With DFT (LDA), we obtain for Cd$_3$Hg$_3$Se$_2$Te$_2$S$_2$ (Cm, No. 8) (remark: doubtful: it includes the strain energy of another functional's geometry) an energy of mixing from Cd3Hg3Se2Te4 and Cd3Hg3Se2S4 in the Cm structure of 10.84 meV/atom.